Simulation summary

Measurements on MgSe (rock salt, Fm-3m) find a heat capacity of 47.98 J/(mol K) (298 K). PBEsol, quasi-harmonic to first order, at constant pressure, with the electrons' part, if any predicts that zinc-blende MgSe [F-43m] has a heat capacity at constant pressure at 300 K by PBEsol of 46.2 J/(mol K).

PBEsol, quasi-harmonic to first order, at constant pressure, with the electrons' part, if any predicts that NbNi2Be3 [P6/mmm] has a heat capacity at constant pressure at 300 K by PBEsol of 121.2 J/(mol K).

PBEsol, quasi-harmonic to first order, at constant pressure, with the electrons' part, if any gives Sc2Mo3GaSi3 [P-1] a heat capacity at constant pressure at 300 K by PBEsol of 201.6 J/(mol K).

PBEsol, quasi-harmonic to first order, at constant pressure, with the electrons' part, if any gives Th3P4-type La3Se4 a heat capacity at constant pressure at 300 K by PBEsol of 177.8 J/(mol K).

PBEsol, quasi-harmonic to first order, at constant pressure predicts that ZrRuSb [F-43m] has a heat capacity at constant pressure at 300 K by PBEsol of 75.3 J/(mol K).

PBEsol, quasi-harmonic to first order, at constant pressure predicts that K2LaBrF4 [P4/mmm] has a heat capacity at constant pressure at 300 K by PBEsol of 192.8 J/(mol K).

PBEsol, quasi-harmonic to first order, at constant pressure predicts that Sc2NiPt [Fm-3m] has a heat capacity at constant pressure at 300 K by PBEsol of 99.2 J/(mol K).

PBEsol, quasi-harmonic to first order, at constant pressure, with the electrons' part, if any predicts that Mg3Ir4Ge [Im-3m] has a heat capacity at constant pressure at 300 K by PBEsol of 186.4 J/(mol K).